CaCuPt2O6 in Cmmm, start: r²SCAN+U
functional: G₀W₀@r²SCAN+U
QP energy gap Eg (G0W0, r2SCAN+U starting point): 1.84 eV
smallest same-spin direct gap from G0W0 on top of r²SCAN+U: 2.13 eV
splitting between majority- and minority-spin CBMs (r²SCAN+U+G0W0): 0.00 eV
valence band edge spin splitting (G0W0 on r2SCAN+U): 0.00 eV